First-principles data

- melt-quenched amorphous (CaO)0.431(Al2O3)0.198(SiO2)0.371: r2SCAN+rVV10 (remark: a learned potential made the glass) harmonic heat capacity (500 K) 0.930 J/(g K), harmonic heat capacity (600 K) 0.976 J/(g K)
- monoclinic O1 S2 Tb2 (P21/c): r²SCAN hole mass (at 13° from c) 0.50 m_e, hole mass (at 13° from the normal to the bc plane) 2.6 m_e, hole mass (along b) 2.7 m_e
- monoclinic H1 Sb1 (C2/m): r2SCAN+rVV10 electron effective mass 0.34 m_e
- orthorhombic Au4 In1 Sc1 (Cmmm): r²SCAN interband ε2 (0.5 eV) 42, interband ε2 (0.75 eV) 28, interband ε2 (1 eV) 28, interband ε2 (1.25 eV) 25, interband ε2 (1.5 eV) 22, interband ε2 (2 eV) 21